Simulation summary

| Crystal | Symmetry | Theory | Remark | Result |
|---|---|---|---|---|
| monoclinic lithium calcium beryllium oxide (Li2Ca2BeO4) | C2/m | DFT (r2SCAN) | - | unit cell volume 391.7 Å³; number of formula units Z 4 |
| SnSi2 | P6/mmm | GFN1-xTB (tight binding) | doubtful: it relaxed to a cell whose proportions differ from the given one's by over 8% | unit cell volume 51.29 Å³; number of atoms in the cell 3 |
| rhombohedral indium gallium oxide (InGaO3) | R32 | DFT (PBEsol) | - | unit cell volume (hexagonal axes) 334.3 Å³; number of atoms in the cell 30 |
| triclinic lithium niobium oxide (Li3Nb16O32) | P-1 | DFT (r2SCAN) | - | unit cell volume 575.3 Å³; number of formula units Z 1 |
| trigonal magnesium nickel antimonide (MgNiSb2) | P-3m1 | DFT (r2SCAN) | - | unit cell volume (Z = 1) 84.64 Å³ |
| zinc-blende GaP | F-43m | MS2 | - | unit cell volume (8 atoms) 165.7 Å³; volume per atom 20.72 Å³ |
| rhombohedral cesium niobium fluoride (CsNbF6) | R-3 | DFT (r2SCAN) | - | unit cell volume (hexagonal axes) 435.1 Å³; number of atoms in the cell 24; volume per atom 18.13 Å³ |
| Ti2Co2Cu2GaAl | P-4m2 | DFT (PBEsol) | - | unit cell volume 100.2 Å³; number of atoms in the cell 8; volume per atom 12.52 Å³ |
| rhombohedral radium lead selenide (RaPbSe2) | R-3m | DFT (r2SCAN) | - | unit cell volume (hexagonal axes, Z = 3) 415.0 Å³ |
| triclinic TlICl4 | P-1 | DFT (r2SCAN) | - | unit cell volume (Z = 2) 481.9 Å³ |
| monoclinic ordered Sn0.5Si0.5O2 | P2 | SevenNet-0+D3(BJ) (machine-learned potential) | - | unit cell volume (18 atoms) 265.9 Å³ |
| tetragonal ordered Ti0.2Zr0.8 | I4/m | DFT (r2SCAN) | - | unit cell volume (10 atoms) 221.0 Å³; volume per atom 22.10 Å³ |